Calculated properties

Task: estimate the r²SCAN+rVV10 result for Ba2 Bi3 Ge1 Pd4 (P-4m2).
Answer: unit-cell volume (10 atoms) 247.7 Å³